DFT results

crystal & symmetry & method & D(EF) [per eV per atom] \\
\hline
AuSn3 & I-42m & r2SCAN & 0.41 \\
Co2NNiPd & P4/mmm & r2SCAN & 0.68 \\
Y3Ga3Al & C2/m & r2SCAN & 0.39 \\
Am3O10U2 & C2/m & r²SCAN+U & 0.44 \\
Cu2Ga4PdSr & R-3m & r2SCAN & 0.32 \\
Co2GaTb6 & Immm & r2SCAN & 0.58 \\
Ag2Br13 & P-1 & r²SCAN+rVV10 & 0.32 \\
As4Ca3Pt2Zn2 & P-3m1 & r2SCAN & 0.30 \\